Calculated properties

| compound | symmetry | theory | ΔH_f [eV/atom] |
|---|---|---|---|
| Au5GaZn | #63 | r2SCAN meta-GGA | -0.1 |
| C18H14Cl2PdSe2 | #2 | r²SCAN+rVV10 | 0.0 |
| C12H32Au2Cl8N2O6 | #2 | r²SCAN+rVV10 | -0.5 |
| CaBePH | P3m1 | RPA@r²SCAN | -0.9 |